Calculated properties

LDA gives HfMoCP in P3m1 a unit cell volume of 52.88 Å³ and a number of atoms in the cell of 4.

MACE-MPA-0 (machine-learned potential) predicts that As1 B3 In3 P5 in P3m1 has a unit cell volume of 227.0 Å³ and a number of formula units Z of 1.

PET-OMat-S (machine-learned potential) gives Al2 In1 Sb3 in P3m1 a unit cell volume (6 atoms) of 193.4 Å³ and a volume per atom of 32.24 Å³.

r²SCAN predicts that Fe1 H8 Ta3 in Pm-3m has a unit cell volume (Z = 1) of 86.88 Å³ and a volume per atom of 7.240 Å³.

MACE-MPA-0 (machine-learned potential) gives O4 Os1 Rb3 in I4/mmm a unit cell volume of 328.9 Å³ and a number of atoms in the cell of 16.

r²SCAN predicts that Al3 Cu1 Mn2 in P4/mmm has a unit cell volume of 81.00 Å³ and a number of atoms in the cell of 6.

PET-OMAD-S (machine-learned potential) predicts that Al1 In2 La1 in P4/mmm has a unit cell volume (4 atoms) of 97.71 Å³ and a volume per atom of 24.43 Å³.

r2SCAN+U gives Co2Mn3O8 in C2/m a unit cell volume of 272.5 Å³ and a number of formula units Z of 2.

GGA-PBEsol gives B19 MoIr a unit cell volume of 58.07 Å³ and a number of atoms in the cell of 4.

GGA-PBEsol gives Al1 Au2 Cu1 in I-4m2 a unit cell volume (8 atoms) of 119.3 Å³.

HSEsol gives Cs1 Cu1 K1 Li1 Te2 in P-4m2 a unit cell volume (12 atoms) of 356.0 Å³.

MACE-MPA-0 (machine-learned potential) predicts that Hf2 O1 Ti1 in Cc has a unit cell volume (16 atoms) of 257.7 Å³ and a volume per atom of 16.11 Å³.

r²SCAN predicts that Ba2 Ca7 Se3 Te6 in Cm has a unit cell volume of 1180 Å³ and a number of formula units Z of 2.

r²SCAN gives Pa1 Pd1 Pt1 Zn1 in P4/nmm a unit cell volume of 148.6 Å³ and a number of formula units Z of 2.

PBE+D3(BJ) gives Al3B5P8 in P3m1 a unit cell volume (16 atoms) of 226.0 Å³.

HSE gives A-type yttrium(III) oxide in P-3m1 a unit cell volume (5 atoms) of 67.15 Å³.